When Ga4SnSb2Te (Fmm2, no. 42) ((001) biaxial strain, ε = +1.6%) is calculated with PBEsol, the volume is 29.6 Å³/atom.
We ran mTASK on MgCd2SSe2 (Immm, no. 71) and found that its mean electron mass is 0.27 m_e.
We ran r²SCAN on La2YMg9 (R-3m, no. 166) and found that its states at the Fermi level per eV per atom of its element (La 5d) is 1.77, its states at the Fermi level per eV per atom of its element (La 4f) is 0.13 and its states at the Fermi level per eV per atom of its element (Y 4d) is 1.58.
We ran r2SCAN+rVV10 shifted to the HSE06 gap on Zn4MnTe5 (P3m1, no. 156) and found that its refractive index at long wavelengths is 2.66, its electronic permittivity is 7.09, its refractive index at 589 nm is 2.91, its birefringence at long wavelengths is 0.022, its birefringence at 589 nm is 0.030 and its onset of direct absorption at 1 per μm is 2.53 eV.
We ran HSE06 on Ca3Fe4Mo6O24 (P-1) and found that its calculated band gap is 1.67 eV.
We ran LDA on rock-salt BaS (Fm-3m) and found that its isotropic shear modulus is 27.5 GPa, its isotropic Young's modulus is 69.8 GPa, its isotropic Poisson's ratio is 0.271, its elastic constant C11 is 116 GPa, its elastic constant C12 is 18.2 GPa and its elastic constant C13 is 18.2 GPa.
We ran BLYP on a scandium substitutional on zirconium in MgZrRhIn (F-43m, no. 216) (1 of 16 replaced) (remark: doubtful: it includes the strain energy of another functional's geometry) and found that its substitution energy is -0.03 eV.
We ran r2SCAN+rVV10 with HSE06 band edges on the MoSi2 (001)/Rb2PtC2 (10-10) contact (remark: this method failed a lab check: a barrier's change between two metals on one substrate) and found that its electron barrier is 1.36 eV and its hole barrier is 0.13 eV.